Cd4 S1 Se4 Zn1 in R3m | MACE-MPA-0 (machine-learned potential) | cell volume V (hexagonal axes): 842.4 Å³ | number of formula units Z: 3
Ca4 O5 Zn1 in I4/m | PBE | unit cell volume: 266.0 Å³ | number of formula units Z: 2
Ac7 Cs4 Na3 O14 in R3m | r2SCAN | unit cell volume (hexagonal axes): 1723 Å³ | number of formula units Z: 3
Ag5 Au1 in P-62m | PBEsol | unit cell volume: 100.4 Å³ | number of atoms in the cell: 6 | volume per atom: 16.73 Å³
Br4 Cl2 K2 Se1 in I4/m | r2SCAN+D4 | unit cell volume: 536.6 Å³ | number of atoms in the cell: 18 | volume per atom: 29.81 Å³
C1 Ge7 in Pm | optB88-vdW | cell volume V (Z = 1): 168.1 Å³
Hf1 Mg1 in P4/nmm | optB86b-vdW | unit cell volume: 88.68 Å³ | number of atoms in the cell: 4
NdOsB4 in Pbam | r2SCAN | unit cell volume: 259.0 Å³ | number of formula units Z: 4
AsSb in P4/mmm | PBEsol | unit cell volume (Z = 1): 48.70 Å³ | volume per atom: 24.35 Å³
Cs2 Ni1 S4 V1 in C2/c | r2SCAN+rVV10 | unit cell volume: 892.2 Å³ | number of atoms in the cell: 32
BN in P-6m2 | rev-vdW-DF2 | cell volume: 35.65 Å³ | number of formula units Z: 2
Ni2 Sn1 Ti1 in Fm-3m | rev-vdW-DF2 | unit cell volume: 225.1 Å³ | number of atoms in the cell: 16 | volume per atom: 14.07 Å³
Ga4 Hg2 Mn1 Sn2 in P2/m | r2SCAN | volume of the conventional unit cell: 192.1 Å³ | number of formula units Z: 1
Br3 O1 Pa1 in C2/m | r2SCAN+D3(BJ) | unit cell volume (20 atoms): 582.5 Å³
SnSi7C8 in R3m | LDA | unit-cell volume (hexagonal axes): 517.3 Å³ | number of formula units Z: 3
β-Si3N4 in P63/m | r2SCAN+rVV10 | volume of the unit cell (14 atoms): 145.2 Å³